DFT results

At the r2SCAN with HSE06 band edges level, substitutional Nb on the Ti site in Ba2HfO6Ti (space group P4mm) (remark: further charges may be stable) shows a transition level above valence band (+1/0) of 3.54 eV.

According to HSE, double perovskite La2LiO6Ta has a computed least direct gap of 5.64 eV, a computed band gap with spin-orbit coupling of 5.62 eV and a computed least direct gap with spin-orbit coupling of 5.62 eV.

At the r²SCAN level, a (10-11) slab of Bi2O12Sr2Ti3Zn (space group R3) (remark: perhaps lowered by a distortion) shows a surface energy of 0.99 J/m2.

According to r2SCAN with HSE06 band edges, substitutional Si on the N site in CMgN2 (space group R-3m) (growth conditions giving the lowest defect formation energy) (remark: further charges may be stable) has a formation energy with Fermi level in mid gap of 7.77 eV.